{"compound": "Y₅Sn₁₁", "space_group": "Immm", "method": "DFT-r2SCAN", "real part of the dielectric constant at a wavelength of 633 nm": -8.3, "imaginary part of the dielectric function at 633 nm": 23}
{"compound": "AgAuB₂S₄", "space_group": "I4̄", "method": "DFT-PBEsol", "formation energy per atom [eV/atom]": -0.21}
{"compound": "CeRhSn2", "space_group": "Cmcm", "method": "DFT-r2SCAN", "volume [A^3/atom]": 23.9}
{"compound": "Ti₂SiGe₃", "space_group": "C2", "method": "OFR2", "near-Fermi-level density of states (DOS, window half-width ≈ 0.2 eV) [states/eV per atom]": 0.353}
{"compound": "scheelite-type UGeO₄", "method": "r2SCAN+U", "distance to the convex hull [meV atom⁻¹]": 9, "ρ [g cm⁻³]": 8.47}
{"compound": "NbCo₃", "space_group": "I4/mmm", "system": "6 GPa", "method": "PBEsol+SOC", "magnetic moment [μB per atom]": 0.43, "lab value": "NbCo3 (C15, Fd-3m) at ambient pressure: saturation moment per atom = 0.128 μB"}
{"compound": "LaRuSi", "space_group": "P4/nmm", "system": "neutral Ru vacancy, Ru-rich regime", "method": "DFT-r2SCAN", "defect formation energy [eV]": 2.34}
{"compound": "Rb₃TaCl₇", "space_group": "P4/mbm", "method": "r2SCAN+rVV10", "distance to the convex hull [meV atom⁻¹]": 46, "cohesive energy [eV/atom]": 3.82, "ρ [g cm⁻³]": 3.45, "SOC-corrected formation energy [eV/atom]": -2.002}
{"compound": "Zr₂TaNb₅S₁₂", "space_group": "P1", "method": "TM", "volume [A^3/atom]": 20.8}
{"compound": "CS2", "space_group": "Pnma", "method": "mTASK", "orientationally averaged effective hole mass (harmonic average) [m₀]": 1.828}
{"compound": "Y₃BiS₆", "space_group": "P2₁/m", "method": "DFT-HSE06", "clamped-ion dielectric permittivity ε(∞)": 7.09, "index of refraction": 2.66, "birefringence magnitude": 0.158, "electronic zero-frequency reflectivity R(0)": 0.206, "electronic polarizability [Å³ per formula unit]": 38.4}
{"compound": "Ni₂PtSn₄", "space_group": "R3̄m", "method": "DFT-r2SCAN", "volume [A^3/atom]": 19.1}
{"compound": "Nb (110) deposited on Al₂O₃ (112̄0) (corundum structure)", "method": "r2SCAN+rVV10", "interfacial distance [Å]": 1.65}
{"compound": "Na₂MnNpTe₄", "space_group": "P2/m", "method": "r2SCAN+rVV10", "volume magnetization μ_0M [T]": 0.39, "spin polarization of the density of states at the Fermi level [%]": 100}
{"compound": "tetragonal SrC2", "space_group": "I4/mmm", "method": "vdW-DF-cx", "calculated minimum direct band gap [eV]": 2.300}
{"compound": "Ta₂V₃Al", "space_group": "R3̄m", "method": "DFT-r2SCAN", "first-neighbor distance r(V–V) [Å]": 2.45, "distance between the nearest vanadium and aluminum atoms [Å]": 2.59, "distance between the nearest tantalum and aluminum atoms [Å]": 2.88}
{"compound": "ZnGa₈Al₂", "space_group": "C2/m", "method": "DFT-r2SCAN", "unscreened free-carrier plasma energy ħω_p [eV]": 8.06, "minimum Drude plasma frequency over polarization directions [eV]": 7.27, "lowest plasmon excitation energy [eV]": 13.91, "plasmonic figure of merit −ε′/ε″ at 633 nm": 1.8, "total solar absorptance of an opaque surface [%]": 12, "daylight transmittance of a 10 nm film [%]": 9}
{"compound": "GaAlNP", "space_group": "Pmc2₁", "method": "DFT-PBEsol", "formation energy per atom [eV/atom]": -0.61}
{"compound": "Mg₂Ag₆Sn", "space_group": "C2/m", "method": "DFT-r2SCAN", "volume [A^3/atom]": 18.2}
{"compound": "Cs2TlP7", "space_group": "Cm", "system": "(010) surface", "method": "r2SCAN+rVV10", "specific surface energy [J/m^2]": 0.22}
{"compound": "Mg3MnO4", "space_group": "Cmmm", "system": "Ni substituting for Mn, 1 in 8", "method": "r2SCAN+rVV10", "total magnetic moment per cell [μB]": 3, "maximum site-projected spin moment [μB]": 4.336}
{"compound": "MnGaGe", "space_group": "P4/nmm", "system": "+2.25% [110]/[001] shear strain", "method": "HSE12s", "remark": "doubtful", "energy difference ΔE with respect to the unstrained lattice [meV atom⁻¹]": 1.018, "shear stress [GPa]": 0.774}
{"compound": "amorphous As25Sn7Se68", "method": "r2SCAN+rVV10", "remark": "a learned potential made the glass; this method failed its lab check; its conductivities tend to be low", "Allen–Feldman thermal conductivity κ_AF at 300 K [W/m-K]": 0.149, "thermal diffusivity at 300 K [mm²/s]": 0.112}
{"compound": "Ag₂MgSiSe₄", "space_group": "I4̄2m", "system": "mobile holes (h⁺)", "method": "HSE06+SOC", "Seebeck coefficient at 900 K and a carrier concentration of 1e+18 cm⁻³ [μV K⁻¹]": 748, "Seebeck coefficient at 900 K and a carrier concentration of 1e+19 cm⁻³ [μV K⁻¹]": 550, "Seebeck coefficient at 900 K and a carrier concentration of 1e+20 cm⁻³ [μV K⁻¹]": 353, "Seebeck coefficient at 900 K and a carrier concentration of 1e+21 cm⁻³ [μV K⁻¹]": 164}